| formula | space group | method | remark | result |
|---|---|---|---|---|
| AgZn5C3 | Pc | DFT-r2SCAN | - | cell volume V (72 atoms) 955.4 Å³ |
| P2Se | I41/amd | PET-OMAD-S (machine-learned potential) | - | unit-cell volume (12 atoms) 202.7 Å³ |
| Cu2CdGeSeS3 | P1 | SevenNet-l3i5 (machine-learned potential) | - | volume of the conventional unit cell (Z = 1) 170.0 Å³ |
| Cd2Ga2O5 | R3m | DFT-PBEsol | - | cell volume V (hexagonal axes, Z = 3) 340.4 Å³ |
| GaIn3N4 | P3m1 | PET-MAD-S 1.6+D3(BJ) (machine-learned potential) | - | unit cell volume (8 atoms) 115.0 Å³; volume per atom 14.38 Å³ |
| CuAu-ordered InGaP2 | - | GFN1-xTB (tight binding) | - | volume of the conventional unit cell 96.26 Å³; number of formula units Z 1 |
| MgTiAgTl | F-43m | DFT-PBE | - | volume of the unit cell 314.8 Å³; number of atoms in the cell 16 |
| Cr3Al2B2 | Cmmm | DFT-r2SCAN | not the ground state | cell volume V (14 atoms) 148.2 Å³ |
| Ti3Pt2NiSi3 | P3m1 | DFT-r2SCAN | - | unit cell volume 144.1 Å³; number of formula units Z 1 |
| Sn3O4 | P21/c | DFT-r2SCAN | - | unit cell volume (Z = 4) 460.0 Å³ |
| Cr6O11 | P-1 | DFT-r2SCAN | - | volume of the unit cell (34 atoms) 325.4 Å³; volume per atom 9.570 Å³ |
| Sn2SeS3 | R-3m | DFT-PBEsol | - | cell volume V (hexagonal axes) 862.9 Å³; number of formula units Z 6; volume per atom 23.97 Å³ |
| Sc3Ge7 | Cmmm | DFT-r2SCAN | - | unit cell volume (Z = 2) 363.0 Å³; volume per atom 18.15 Å³ |
| In2GaAlSe6 | R3 | DFT-PBEsol | - | volume of the conventional unit cell (hexagonal axes, 30 atoms) 690.6 Å³ |
| Lu2VAsO8 | I-4m2 | DFT-r2SCAN | - | unit cell volume 303.9 Å³; number of formula units Z 2 |
| O3-type NaCrO2 | - | DFT-r2SCAN | - | volume of the conventional unit cell (hexagonal axes) 121.3 Å³; number of atoms in the cell 12 |
| full-Heusler Ru2TiSi | - | DFT-PBEsol | - | unit cell volume (16 atoms) 209.3 Å³ |
| Ca3Np2PuN6 | C2/m | DFT-r2SCAN | - | cell volume 363.1 Å³; number of atoms in the cell 24; volume per atom 15.13 Å³ |
| TmNdMn5Sn | Cmcm | DFT-PBE | - | unit cell volume (32 atoms) 597.8 Å³; volume per atom 18.68 Å³ |
| YAlI4 | C2/m | DFT (LDA) | - | cell volume 441.6 Å³; number of atoms in the cell 12; volume per atom 36.80 Å³ |
| FeCoB | Pnma | DFT-r2SCAN | - | volume of the conventional unit cell (12 atoms) 108.6 Å³ |
| SnAt2 | R-3m | DFT (LDA) | - | volume of the unit cell (hexagonal axes, Z = 6) 734.7 Å³; volume per atom 40.82 Å³ |
| CdAl2SnO6 | P-3m1 | SevenNet-0+D3(BJ) (machine-learned potential) | - | conventional cell volume 116.5 Å³; number of atoms in the cell 10 |
| TiMoCo2Ge2 | P-4m2 | r2SCAN+rVV10 | - | unit cell volume (Z = 1) 86.28 Å³ |